* C2 Cd2 Ti3 in R3̄m: r2SCAN cell volume (hexagonal axes, Z = 3) 301.8 Å³, volume per atom 14.37 Å³
* Cs2 Se1 Te1 in Imm2: r2SCAN+rVV10 unit cell volume 419.0 Å³, number of formula units Z 2
* C1 F1 I3 in Pnma: rVV10 cell volume 615.1 Å³, number of formula units Z 4
* Li1 Pd2 Sn4 Yb1 in Amm2: r2SCAN unit cell volume (Z = 2) 349.4 Å³
* lanthanum orthotantalate in P2/c: SevenNet-0+D3(BJ) (machine-learned potential) cell volume (Z = 2) 165.7 Å³
* As4 Ca8 Cd3 Mg1 Te6 in P3m1: r2SCAN+rVV10 cell volume 617.5 Å³, number of atoms in the cell 22
* Pt2SeSO8 in Amm2: SevenNet-0 (machine-learned potential) (remark: doubtful: it relaxed to a cell whose proportions differ from the given one's by over 8%) volume of the conventional unit cell 320.7 Å³, number of formula units Z 2
* Ba2Zr3S8 in C2/m: r2SCAN cell volume V (Z = 2) 722.0 Å³
* Ag2 Ba1 Br8 in I422: SOGGA volume of the conventional unit cell 673.6 Å³, number of atoms in the cell 22, volume per atom 30.62 Å³
* Hf1 O9 Pb3 Sn2 in Cmmm: MACE-MPA-0 (machine-learned potential) unit cell volume 423.8 Å³, number of formula units Z 2, volume per atom 14.13 Å³
* Co1 Si2 Ta1 Zr1 in F222: r2SCAN (remark: doubtful) cell volume (20 atoms) 317.2 Å³, volume per atom 15.86 Å³
* La2OSeF2 in R-3m: HSE06 unit cell volume (hexagonal axes) 663.8 Å³, number of atoms in the cell 36